Simulation summary

Q: What does r²SCAN+U give for Cr3O8 (P21/c) (element: Li)?
A: The average Li intercalation voltage is 4.89 V and the gravimetric capacity when filled with Li is 92 mAh/g.